First-principles data

| crystal | space group | functional | result |
|---|---|---|---|
| Zn7NiPb2O10 | P3m1, no. 156 | PBE+U | volume of the unit cell (20 atoms) 277.2 Å³ |
| SnSr2 | Fm-3m, no. 225 | r2SCAN meta-GGA | volume of the unit cell 514.1 Å³; number of formula units Z 4 |
| B3 CaS | - | r2SCAN+rVV10 | volume of the unit cell 245.7 Å³; number of formula units Z 4 |
| SnCr2NiO6 | R3, no. 146 | DFT (PBEsol) | volume of the unit cell (hexagonal axes) 306.1 Å³; number of atoms in the cell 30 |